Calculated properties

AgVO₃ (space group Pnma, #62) by DFT-r2SCAN => total spin moment 0.00 μB/formula unit
Mg4HgS5 (space group R3m) by DFT-HSE06 => total spin moment 0.00 μB/formula unit
NiCuAl (space group P3m1, #156) by DFT-r2SCAN => total spin moment 0.00 μB/formula unit
KBaCo₂O₄ (space group P2₁, #4) by r2SCAN+U => total spin moment 1.00 μB/formula unit
ZnInGeAs₃ (space group C222, #21) by DFT-r2SCAN => total spin moment 0.00 μB/formula unit
Ca₂CdTe₃ (space group P3̄m1, #164) by DFT-r2SCAN => total spin moment 0.00 μB/formula unit
Pr₂HfN₂S₂ (space group I4/mmm, #139) by DFT-PBEsol (remark: another spin order may be lower) => total spin moment 4.00 μB/formula unit
Pb₅Bi₂ (space group R3̄m, #166) by r2SCAN+rVV10 => total spin moment 0.00 μB/formula unit
FeCoSi (space group Pnma, #62) by DFT-HSE06 (remark: doubtful: it relaxed to a cell whose proportions differ from the given one's by over 8%) => total spin moment 3.32 μB/formula unit
NiSnO₃ (space group R3̄, #148) by DFT-r2SCAN (remark: other calculations of this phase find no net moment) => total spin moment 2.0 μB/formula unit
Hf₇Ge(CN₂)₁₆ (space group C2, #5) by r2SCANh => total spin moment 0.00 μB/formula unit
Bi₂O₃ (space group Pnma, #62) by r2SCAN+rVV10 => total spin moment 0.00 μB/formula unit